First-principles data

DFT (r2SCAN) run on orthorhombic Ni5Be6 (No. 71) finished: unit-cell volume (22 atoms) = 201.3 Å³
DFT (PBE) run on tetragonal RuCuHg2 (No. 123) finished: unit cell volume = 67.79 Å³, number of formula units Z = 1